Computed values

Calculations on (CH6N3)(N3O4) (P-1) with HSE06 yield a theoretical E_gap of 3.97 eV.
Calculations on CaSc2O4 (Pnma) with r2SCAN0 yield a theoretical E_gap of 6.39 eV.
With r²SCAN, we obtain for Ga2MgBa6 (Immm) a theoretical E_gap of 0.00 eV.
With r²SCAN, we obtain for YTiNb (P21/m) a theoretical E_gap of 0.00 eV.
With HSE06, we obtain for Sc2SeSBr2 (Pmm2) a theoretical E_gap of 2.55 eV.
With r2SCAN+rVV10, we obtain for FeNaSb2O6 (R3) (remark: not the ground state) a theoretical E_gap of 1.53 eV.
Experimentally, As2S3 (amorphous) has an optical gap of 2.41 eV (295 K, Tauc plot). With r2SCAN+rVV10, we obtain for As2S3 (R-3m) a theoretical E_gap of 0.94 eV.
With r²SCAN, we obtain for PdIrLaSb2 (P4/nmm) a theoretical E_gap of 0.00 eV.